Computed values

* Ti6PtGe (space group Pm-3, No. 200): r2SCAN volume of the unit cell 127.3 Å³, number of atoms in the cell 8, volume per atom 15.91 Å³